With GFN1-xTB (tight binding), we obtain for NiSi2 [Fm-3m] a cell volume V (12 atoms) of 179.7 Å³.
Calculations on wurtzite indium antimonide with DFT (LDA) yield a cell volume V (Z = 2) of 132.6 Å³.